Calculated properties

1. Ti2ScB6 in P6/mmm, hexagonal: r²SCAN net magnetic moment 0.00 μB/formula unit
2. Fe3Mn3HfSi5Ge in P1, triclinic: PBEsol (remark: not the ground state) net magnetic moment 8.45 μB/formula unit
3. Mn2CaSrO6 in Pmn2_1, orthorhombic: HSE06 net magnetic moment 0.00 μB/formula unit
4. Th2BaAs3 in P-3m1, trigonal: r²SCAN net magnetic moment 0.00 μB/formula unit
5. antiperovskite GaCo3N: r²SCAN net magnetic moment 3.20 μB/formula unit
6. V3As2 in P4/m: optB88-vdW+SOC net magnetic moment 0.89 μB/formula unit
7. Mn4V5Ti in P4/mmm, tetragonal: r²SCAN net magnetic moment 1.13 μB/formula unit
8. FeCr2O4 in Fd-3m: revPBE net magnetic moment 2.00 μB/formula unit
9. PdSiTe in Pca2_1, orthorhombic: r2SCAN+rVV10 net magnetic moment 0.00 μB/formula unit
10. PdIBr in P4_2/n, tetragonal: r²SCAN net magnetic moment 0.00 μB/formula unit
11. Ni4PdFe in C2/m, monoclinic: HSEsol net magnetic moment 6.85 μB/formula unit
12. NbCrS2O10 in P4, tetragonal: PBE (remark: another spin order may be lower) net magnetic moment 2.60 μB/formula unit
13. GaScLaN3 in Cc, monoclinic: r²SCAN net magnetic moment 0.00 μB/formula unit
14. Ni2CoPd in F-43m, cubic: LAK (remark: another spin order may be lower) net magnetic moment 3.77 μB/formula unit
15. Fe6CuZn5B3 in Cmcm: PBE (remark: another spin order may be lower) net magnetic moment 7.83 μB/formula unit
16. rubidium hexafluoroantimonate (RbSbF6) in P6_3mc, hexagonal: PBE net magnetic moment 0.00 μB/formula unit